Computed values

Task: estimate the r²SCAN result for As2 Cu1 Ti1 (P4/nmm).
Answer: cell volume V (Z = 2) 124.6 Å³

Task: estimate the GGA-PBEsol result for In1 Mn1 Ni6 (P4/mmm).
Answer: cell volume V (Z = 1) 92.98 Å³

Q: What does GGA-PBE give for In1 Ni2 Y2 (P4/mbm)?
A: The cell volume is 200.5 Å³, the number of formula units Z is 2 and the volume per atom is 20.05 Å³.

Q: What does r2SCAN+D4 give for (SBr2)(POBr2Cl) (P21/m)?
A: The unit cell volume is 496.5 Å³, the number of atoms in the cell is 16 and the volume per atom is 31.03 Å³.

Q: What does PET-OMat-S (machine-learned potential) give for Pt3Au2 (R-3m)?
A: The cell volume (hexagonal axes, Z = 3) is 246.5 Å³.

Q: What does PET-OMat-S (machine-learned potential) give for Fe3CoB4 (Pm)?
A: The volume of the unit cell (8 atoms) is 63.27 Å³.

Q: What does SevenNet-0 (machine-learned potential) give for FeCuGa2 (P4/mmm)?
A: The unit cell volume is 51.91 Å³ and the number of atoms in the cell is 4.

Task: estimate the PBEsol0+SOC result for LaAsO3 (R3m).
Answer: volume of the unit cell (hexagonal axes, 15 atoms) 295.8 Å³

Task: estimate the r²SCAN result for A-type La₂O₃.
Answer: cell volume V (Z = 1) 81.79 Å³

Q: What does HSE give for Co1 Ge2 Ni1 Ti2 (Pmc2₁)?
A: The cell volume V is 162.1 Å³ and the number of atoms in the cell is 12.

Q: What does SOGGA give for CsRbCu2SbP (P-3m1)?
A: The cell volume V is 335.1 Å³, the number of atoms in the cell is 12 and the volume per atom is 27.93 Å³.

Q: What does r²SCAN give for Al1 Ir3 Y2 (R-3m)?
A: The unit cell volume (hexagonal axes) is 320.6 Å³ and the number of formula units Z is 3.

Q: What does r²SCAN give for Au2 Sn1 Sr1 Zn1 (I-4m2)?
A: The volume of the unit cell is 232.5 Å³, the number of atoms in the cell is 10 and the volume per atom is 23.25 Å³.

Q: What does r²SCAN give for Al2 Pd1 Y6 (P4₂/mnm)?
A: The volume of the conventional unit cell is 479.0 Å³ and the number of formula units Z is 2.

Task: estimate the r²SCAN result for CaZn2N2 (P-3m1).
Answer: cell volume V 61.66 Å³ and number of atoms in the cell 5

Q: What does r²SCAN give for In5 O12 Y3 (Ia-3d)?
A: The unit cell volume is 2198 Å³ and the number of atoms in the cell is 160.